CaSn2Se3 (Immm) by r²SCAN + SOC (remark: The undoped crystal's own electrons and holes change the coefficient by 10 μV/K or more up to 10¹⁹ per cm³ at 900 K, and the second set's often at heavier doping and lower temperature too. Those values hang on the gap, and on giving electrons and holes the same relaxation time. r2SCAN usually makes a gap too narrow. HSE06 gives these bands a gap of 0.72 eV) => Seebeck coefficient at zero doping and T = 300 K 110 μV/K, Seebeck coefficient at zero doping and T = 600 K 41 μV/K, Seebeck coefficient at zero doping and T = 900 K 20 μV/K
hexagonal BaSb (P6̄2m) by HSE06 + SOC => Seebeck coefficient at zero doping and T = 300 K -483 μV/K, Seebeck coefficient at zero doping and T = 600 K -323 μV/K, Seebeck coefficient at zero doping and T = 900 K -285 μV/K
Hg2GeO4 (Fddd) by r²SCAN + SOC (remark: The undoped crystal's own electrons and holes change the coefficient by 10 μV/K or more up to 10¹⁸ per cm³ at 900 K, and the second set's often at heavier doping and lower temperature too. Those values hang on the gap, and on giving electrons and holes the same relaxation time. r2SCAN usually makes a gap too narrow. HSE06 gives these bands a gap of 2.47 eV) => undoped a-axis Seebeck coefficient at 900 K -672 μV/K, intrinsic Seebeck coefficient along the b axis at 900 K -770 μV/K, intrinsic Seebeck coefficient along the c axis at 900 K -802 μV/K
monoclinic BiInS₂ (C2/c) by r²SCAN + SOC (remark: The undoped crystal's own electrons and holes change the coefficient by 10 μV/K or more up to 10²¹ per cm³ at 300 K, up to 10²¹ at 600 K and up to 10²¹ at 900 K, and the second set's often at heavier doping and lower temperature too. Those values, of which some even have their sign reversed, hang on the overlap, and on giving electrons and holes the same relaxation time. r2SCAN can close a real gap. HSE06 gives these bands no gap) => Seebeck coefficient at zero doping and T = 600 K -3 μV/K, Seebeck coefficient at zero doping and T = 900 K -6 μV/K
orthorhombic Ba₃Sb₂O (Pbam) by r²SCAN + SOC (remark: The undoped crystal's own electrons and holes change the coefficient by 10 μV/K or more up to 10¹⁸ per cm³ at 600 K and up to 10¹⁹ at 900 K, and the second set's often at heavier doping and lower temperature too. Those values, of which some even have their sign reversed, hang on the gap, and on giving electrons and holes the same relaxation time. r2SCAN usually makes a gap too narrow. HSE06 gives these bands a gap of 0.90 eV) => intrinsic Seebeck coefficient along the c axis at 300 K 312 μV/K, intrinsic Seebeck coefficient along the c axis at 600 K 241 μV/K, intrinsic Seebeck coefficient along the c axis at 900 K 204 μV/K
monoclinic ordered GeTe₀.₂Se₀.₈ (C2/m) by HSE06 + SOC => Seebeck coefficient at zero doping and T = 300 K 298 μV/K, Seebeck coefficient at zero doping and T = 600 K 149 μV/K, Seebeck coefficient at zero doping and T = 900 K 98 μV/K
tetragonal Ba₂S₃ (I4₁md) by r²SCAN + SOC => undoped a-axis Seebeck coefficient at 900 K -478 μV/K
orthorhombic barium monosilicide (Cmcm) by r²SCAN + SOC (remark: The undoped crystal's own electrons and holes change the coefficient by 10 μV/K or more up to 10²⁰ per cm³ at 300 K, up to 10²⁰ at 600 K and up to 10²¹ at 900 K, and the second set's often at heavier doping and lower temperature too. Those values, of which some even have their sign reversed, hang on the overlap, and on giving electrons and holes the same relaxation time. r2SCAN can close a real gap. HSE06 gives these bands no gap) => Seebeck coefficient at zero doping and T = 300 K -3 μV/K, Seebeck coefficient at zero doping and T = 600 K -3 μV/K, Seebeck coefficient at zero doping and T = 900 K -7 μV/K